[r2SCAN] PaRhSn (P-62m, hexagonal) (remark: the magnetic order is undecided): net moment = 1.01 μB/formula unit
[PBE] Rb2ZnOS (Cmc21): net moment = 0.00 μB/formula unit
[r2SCAN+rVV10] SrAlO(AsO₄) (C2/c, monoclinic): net moment = 0.00 μB/formula unit
[r2SCAN] SrAlRuO5 (C2/c): net moment = 0.00 μB/formula unit
[HSE06] RbH (Pm-3m, cubic): net moment = 0.00 μB/formula unit
[r2SCAN] Ag₃Sn₂Sb (P6₃/mmc, hexagonal): net moment = 0.00 μB/formula unit
[r2SCANh] Li₂MgS₂ (P-4m2, tetragonal): net moment = 0.00 μB/formula unit
[r2SCAN+rVV10] PbNdO (P4/nmm, tetragonal) (remark: 4f moments left out): net moment = 0.00 μB/formula unit